Computed values

HSE12s+SOC run on TaRuRhGe in I-4m2, (100) surface, 4.0 Å film finished: DOS within ~0.2 eV of E_F = 0.484 states/eV per atom